Calculated properties

At the MACE-MPA-0+D3(BJ) (machine-learned potential) level, monoclinic MgCd$_{2}$O$_{3}$ (Cc) shows a volume of the conventional unit cell of 356.6 Å³ and a number of formula units Z of 4. According to r²SCAN, double perovskite Ca$_{2}$MgWO$_{6}$ has a cell volume of 231.2 Å³ and a number of atoms in the cell of 20. According to r²SCAN, monoclinic NaTl$_{2}$YF$_{6}$ (C2/m) has a unit cell volume (Z = 2) of 341.8 Å³. At the PET-OMat-S (machine-learned potential) level, SiGe (Pmma) shows a volume of the unit cell of 87.78 Å³ and a number of formula units Z of 2. According to r²SCAN, KYO2 (P63/mmc) has a unit cell volume of 128.2 Å³ and a number of atoms in the cell of 8. At the r²SCAN level, Ga7AlN4P4 (P3m1) shows a cell volume V of 246.9 Å³ and a number of formula units Z of 1. According to GFN1-xTB (tight binding), zinc-blende TiC (F$\bar{4}$3m) has a conventional cell volume of 95.74 Å³ and a number of atoms in the cell of 8. At the optB86b-vdW level, WFe2Al (I4/mmm) shows a unit cell volume (Z = 2) of 98.99 Å³.